Computed values

With SCAN, we obtain for PbMgSSe (space group R3m, rhombohedral) (remark: doubtful: it includes the strain energy of another functional's geometry) a heat of formation of -1.01 eV/atom. With DFT-LDA, we obtain for γ-CuI a top Γ-point phonon frequency ν_max with the long-range dipole-dipole (LO-TO) correction of 165 cm^-1 and a zone-center LO phonon frequency of 165 cm^-1. As measured, it has a zone-centre LO phonon of 18.6 meV, or 150 cm⁻¹. Calculations on AgZrSi₂O₇ (space group C2, monoclinic) with r2SCAN meta-GGA yield a vibrational free energy at 50 K of 82 meV/atom, a vibrational free energy at 100 K of 80 meV/atom, a vibrational free energy at 200 K of 71 meV/atom, a vibrational free energy at 298 K of 55 meV/atom, a vibrational free energy at 600 K of -26 meV/atom and a vibrational free energy at 1000 K of -186 meV/atom. Calculations on Pb₂PdO₆ (space group Pnnm, orthorhombic) with r2SCAN meta-GGA yield an electron effective mass m_n* (density of states) of 0.38 m_e, an effective density of states in the conduction band at 300 K of 5.8e+18 cm⁻³, an energy offset of the second conduction band from the first of 1.58 eV, a valence-band hole effective mass of 3.1 m_e, a density-of-states mass m_d* for holes of 6.0 m_e and a valence band effective density of states N_v at 300 K of 3.7e+20 cm⁻³.